Simulation summary

| compound | symmetry | system | functional | remark | midgap formation energy [eV] |
|---|---|---|---|---|---|
| CaAl₂SiO₆ | Cc | Ce substituting for Ca, at the chemical potential limit most favorable to the defect | r2SCAN with HSE06 band edges | further charges may be stable | -0.34 |